DFT results

Compound & Symmetry & Theory & Remark & Result \\
\hline
BeCuAgGeSe$_{4}$ & No. 82 & r2SCAN & - & unit cell volume (Z = 2) 347.2 Å³ \\
B$_{2}$O$_{3}$ & No. 42 & HSE06 & - & unit cell volume (Z = 12) 723.0 Å³ \\
AsSeCl & C2/m & HSE06+D3(BJ) & - & unit cell volume (Z = 4) 283.3 Å³; volume per atom 23.61 Å³ \\
CoCuIn$_{2}$ & No. 44 & HSE06 & doubtful: the cell isn't fully relaxed & unit cell volume (Z = 2) 144.9 Å³ \\
In4AlP2Sb3 & R3m & HSE06 & - & unit cell volume (hexagonal axes) 898.0 Å³; number of formula units Z 3 \\
HfTiMn$_{3}$Ge$_{4}$ & No. 42 & MACE-MPA-0 (machine-learned potential) & - & unit cell volume (36 atoms) 540.1 Å³; volume per atom 15.00 Å³ \\
Hg4ZnTe5 & Imm2 & Stillinger-Weber (force field) & - & unit cell volume (20 atoms) 651.1 Å³; volume per atom 32.55 Å³ \\
MnGaAlTe3Se & P3m1 & r2SCAN+rVV10 & - & unit cell volume 198.1 Å³; number of atoms in the cell 7; volume per atom 28.30 Å³ \\
V$_{3}$Fe$_{4}$ & No. 139 & PBEsol & doubtful & unit cell volume 162.0 Å³; number of formula units Z 2 \\
Li$_{4}$Fe$_{3}$CoAs$_{4}$ & No. 111 & r2SCAN & - & unit cell volume 184.6 Å³; number of formula units Z 1; volume per atom 15.38 Å³ \\
BaTiO$_{3}$ & No. 217 & r2SCAN & - & unit cell volume 518.4 Å³; number of atoms in the cell 40; volume per atom 12.96 Å³ \\
Fe2Ir3Zn & P4/mmm & PBEsol & - & unit cell volume (6 atoms) 76.86 Å³ \\
NaCaLuF$_{6}$ & No. 44 & r2SCAN & - & unit cell volume (Z = 2) 232.9 Å³; volume per atom 12.94 Å³ \\
TiCr$_{3}$ & No. 71 & TM & - & unit cell volume 98.30 Å³; number of atoms in the cell 8 \\
tetradymite-type Sb$_{2}$Te$_{2}$Se & No. 166 & rev-vdW-DF2 & - & unit cell volume (hexagonal axes, 15 atoms) 464.5 Å³ \\
Ti$_{3}$S$_{4}$Te$_{2}$ & No. 156 & LDA & - & unit cell volume (Z = 1) 181.1 Å³ \\
LiO & P-62m & LDA & - & unit cell volume (12 atoms) 94.08 Å³ \\
MoAl2 & Immm & r2SCAN & - & unit cell volume (6 atoms) 90.36 Å³ \\
SnSiS$_{2}$Te$_{2}$ & No. 4 & rVV10 & - & unit cell volume (12 atoms) 381.1 Å³; volume per atom 31.76 Å³ \\
cubic BaSnO3 & Pm-3m & vdW-DF-cx & - & unit cell volume (5 atoms) 70.35 Å³ \\
RuCoNiSi6 & Imm2 & PBE & - & unit cell volume (Z = 2) 246.6 Å³ \\
MnFeSn & No. 62 & r2SCAN & - & unit cell volume (12 atoms) 193.1 Å³; volume per atom 16.09 Å³ \\
TaWCr$_{3}$Fe & No. 164 & PBE & - & unit cell volume (Z = 2) 158.6 Å³; volume per atom 13.22 Å³ \\
IrAl$_{5}$ & No. 140 & r2SCAN & - & unit cell volume 398.4 Å³; number of atoms in the cell 24; volume per atom 16.60 Å³ \\
Ni$_{2}$B$_{2}$O & No. 139 & PBE & - & unit cell volume 114.5 Å³; number of atoms in the cell 10; volume per atom 11.45 Å³ \\
Tl2InSbS4 & I-42m & PET-MAD-S 1.6 (machine-learned potential) & - & unit cell volume (16 atoms) 455.5 Å³ \\
Hf$_{2}$Nb$_{3}$MoC$_{4}$ & No. 156 & rMS-RPBEl & - & unit cell volume 136.9 Å³; number of atoms in the cell 10; volume per atom 13.69 Å³ \\
Cu$_{3}$AsSe$_{3}$S & No. 160 & r2SCAN+D4 & - & unit cell volume (hexagonal axes, Z = 3) 487.4 Å³ \\
reidite (ZrSiO$_{4}$) & - & rigid-ion Morse (force field) & - & unit cell volume (24 atoms) 238.4 Å³ \\
Na$_{3}$Ba$_{2}$CaP$_{2}$Sb & No. 38 & PET-MAD-S 1.6 (machine-learned potential) & - & unit cell volume 509.3 Å³; number of formula units Z 2; volume per atom 28.29 Å³ \\
olivine-type LiScSiO$_{4}$ & - & r2SCAN & - & unit cell volume (28 atoms) 299.0 Å³ \\
C$_{13}$SbN$_{2}$H$_{11}$Br$_{2}$ & No. 8 & r2SCAN+rVV10 & - & unit cell volume 693.7 Å³; number of formula units Z 2 \\